Simulation summary

At the r²SCAN level, AuPd2La2 (P4/mbm, no. 127) shows a Vzz(La) of -3.81 ×10²¹ V/m², a La quadrupolar coupling magnitude of 19.0 MHz, a max. NQR freq. (La) of 4.05 MHz, a Vzz(Pd) of 11.4 ×10²¹ V/m² and a ηQ(Pd) of 0.43.